Calculated properties

Y4ScRu5 (P4/mmm) | r2SCAN | interband part of Im ε(ω) at a photon energy of 0.5 eV: 27 | interband part of Im ε(ω) at a photon energy of 0.75 eV: 9.7 | interband part of Im ε(ω) at a photon energy of 1 eV: 5.0 | interband part of Im ε(ω) at a photon energy of 1.25 eV: 7.8 | interband part of Im ε(ω) at a photon energy of 1.5 eV: 8.5 | interband part of Im ε(ω) at a photon energy of 2 eV: 11
Rh1 Ta1 Ti1 V1 (P4mm) | r2SCAN | interband part of Im ε(ω) at a photon energy of 3 eV: 17 | interband part of Im ε(ω) at a photon energy of 5 eV: 13
Ge1 P1 Sc4 Se2 (P2/m) | r2SCAN | interband part of Im ε(ω) at a photon energy of 0.5 eV: 2.9 | interband part of Im ε(ω) at a photon energy of 0.75 eV: 2.5 | interband part of Im ε(ω) at a photon energy of 1 eV: 3.9 | interband part of Im ε(ω) at a photon energy of 1.25 eV: 7.6 | interband part of Im ε(ω) at a photon energy of 1.5 eV: 9.3 | interband part of Im ε(ω) at a photon energy of 2 eV: 12
La6As2P3Te (C2/m) | r²SCAN+rVV10 | interband part of Im ε(ω) at a photon energy of 0.5 eV: 0.75 | interband part of Im ε(ω) at a photon energy of 0.75 eV: 0.27 | interband part of Im ε(ω) at a photon energy of 1 eV: 0.24 | interband part of Im ε(ω) at a photon energy of 1.25 eV: 1.3 | interband part of Im ε(ω) at a photon energy of 1.5 eV: 4.1 | interband part of Im ε(ω) at a photon energy of 2 eV: 7.3
Cu3 Ga3 Pd1 (P63/m) | r2SCAN | interband part of Im ε(ω) at a photon energy of 3 eV: 15 | interband part of Im ε(ω) at a photon energy of 5 eV: 7.7
B1 Ni2 Pd1 (Cmcm) | r2SCAN | interband part of Im ε(ω) at a photon energy of 3 eV: 9.8 | interband part of Im ε(ω) at a photon energy of 5 eV: 6.5
Bi1 La4 Se2 Sn1 (P2/m) | r²SCAN+rVV10 | interband part of Im ε(ω) at a photon energy of 3 eV: 8.8 | interband part of Im ε(ω) at a photon energy of 5 eV: 7.9
Ca1 Mo1 Ni1 P2 (I-4m2) | r2SCAN | interband part of Im ε(ω) at a photon energy of 0.5 eV: 20 | interband part of Im ε(ω) at a photon energy of 0.75 eV: 19 | interband part of Im ε(ω) at a photon energy of 1 eV: 18 | interband part of Im ε(ω) at a photon energy of 1.25 eV: 18 | interband part of Im ε(ω) at a photon energy of 1.5 eV: 16 | interband part of Im ε(ω) at a photon energy of 2 eV: 16
Sr3RhGe3 (Cmcm) | r2SCAN | interband part of Im ε(ω) at a photon energy of 0.5 eV: 14 | interband part of Im ε(ω) at a photon energy of 0.75 eV: 16 | interband part of Im ε(ω) at a photon energy of 1 eV: 17 | interband part of Im ε(ω) at a photon energy of 1.25 eV: 19 | interband part of Im ε(ω) at a photon energy of 1.5 eV: 18 | interband part of Im ε(ω) at a photon energy of 2 eV: 16
Ga2 Mg2 Ni1 (C2/m) | r2SCAN | interband part of Im ε(ω) at a photon energy of 3 eV: 17 | interband part of Im ε(ω) at a photon energy of 5 eV: 4.7
Ca2 Pt3 Rh1 Si4 (P-4m2) | r2SCAN | interband part of Im ε(ω) at a photon energy of 0.5 eV: 51 | interband part of Im ε(ω) at a photon energy of 0.75 eV: 53 | interband part of Im ε(ω) at a photon energy of 1 eV: 44 | interband part of Im ε(ω) at a photon energy of 1.25 eV: 36 | interband part of Im ε(ω) at a photon energy of 1.5 eV: 26 | interband part of Im ε(ω) at a photon energy of 2 eV: 16
La2NiAl7 (I41md) | r2SCAN | interband part of Im ε(ω) at a photon energy of 3 eV: 18 | interband part of Im ε(ω) at a photon energy of 5 eV: 7.1